Computed values

With r²SCAN with spin–orbit coupling, we obtain for ordered In0.75Ga0.25P (P-43m, no. 215) a ratio of electrical conductivity to relaxation time at 900 K without doping of 0.0039 ×10¹⁸ per Ω m s.
Calculations on ordered CuIn0.5Al0.5S2 (I-42m, no. 121) with r²SCAN with spin–orbit coupling (remark: The undoped crystal's own electrons and holes change the coefficient by 10 μV/K or more up to 10¹⁸ per cm³ at 900 K, and the second set's often at heavier doping and lower temperature too. Those values hang on the gap, and on giving electrons and holes the same relaxation time. r2SCAN usually makes a gap too narrow. HSE06 gives these bands a gap of 1.75 eV) yield a ratio of electrical conductivity to relaxation time at 600 K without doping of 0.0011 ×10¹⁸ per Ω m s and a ratio of electrical conductivity to relaxation time at 900 K without doping of 0.038 ×10¹⁸ per Ω m s.
Calculations on B1 lanthanum mononitride with r²SCAN with spin–orbit coupling (remark: The undoped crystal's own electrons and holes change the coefficient by 10 μV/K or more up to 10¹⁹ per cm³ at 300 K, up to 10²⁰ at 600 K and up to 10²⁰ at 900 K, and the second set's often at heavier doping and lower temperature too. Those values, of which some even have their sign reversed, hang on the gap, and on giving electrons and holes the same relaxation time. r2SCAN usually makes a gap too narrow. HSE06 gives these bands a gap of 0.65 eV) yield a ratio of electrical conductivity to relaxation time at 300 K without doping of 0.36 ×10¹⁸ per Ω m s, a ratio of electrical conductivity to relaxation time at 600 K without doping of 3.1 ×10¹⁸ per Ω m s and a ratio of electrical conductivity to relaxation time at 900 K without doping of 8.4 ×10¹⁸ per Ω m s.
Calculations on beta-gallium monoselenide with HSE06 with spin–orbit coupling yield a ratio of electrical conductivity to relaxation time at 900 K without doping of 8.4e-05 ×10¹⁸ per Ω m s.